{"formula": "Zr4In2AlGa", "sg": "Cmmm, #65", "xc": "r²SCAN-L", "DOS within ~0.4 eV of EF [states/eV per atom]": 0.652}